Calculated properties

We ran r2SCAN meta-GGA on orthorhombic Pr2SeS2 [Pnma, no. 62] (temperature: 300) and found that its phonon thermal conductivity along the c axis at 300 K from r2SCAN Boltzmann transport calculations is 2.39 W/(m K).